{"compound": "Y4SnAsS2", "space_group": "P2/m", "method": "PBEsol", "unit cell volume [Å³]": 186.6, "number of formula units Z": 1, "volume per atom [Å³]": 23.32}
{"compound": "Pd38Zn6As", "space_group": "Amm2", "method": "r2SCAN", "unit cell volume (90 atoms) [Å³]": 1337}